When NiSi3P4 in I-42m is calculated with DFT-r2SCAN, the B/G is 1.64, the speed of longitudinal sound waves is 8.10 km s⁻¹, the sound velocity v_T (shear mode) is 4.69 km s⁻¹, the Debye velocity is 5.21 km s⁻¹, the θ_D is 599 K and the theoretical minimum κ_L is 1.5 W/mK.
We ran r²SCAN shifted to the HSE06 gap on orthorhombic La₆N₃S₄Br in Pnma and found that its refractive index at 589 nm for light polarized along a is 2.58, its refractive index n_b at 589 nm is 2.57 and its refractive index along the c axis at 589 nm is 2.62.
When monoclinic Cs₃Cu₃Ta₂S₈ in C2 is calculated with r²SCAN+rVV10, the principal component of the electric field gradient at the tantalum site is -10.7 ×10²¹ V/m², the electric field gradient asymmetry η at the tantalum nucleus is 0.94, the absolute value of the nuclear quadrupole coupling constant of tantalum is 821 MHz and the frequency of the uppermost Ta NQR line is 159 MHz.
When Li on Cd's site in Mg4CdS5 in I-4m2 is calculated with r²SCAN with HSE06 band edges, the E_ZPL (electron capture, initial charge 0) is 2.71 eV, the lattice reorganization energy λ (e⁻ capture, initial q = 0) is 0.80 eV, the mean phonon energy ħω for electron capture at q = 0 is 30 meV, the lower limit of the Huang-Rhys parameter for electron capture at q = 0 is 26.7, the classical electron capture barrier ΔE_b (initial charge 0) is 1.15 eV and the emission maximum assuming radiative electron capture by a center of charge 0 is 1.91 eV.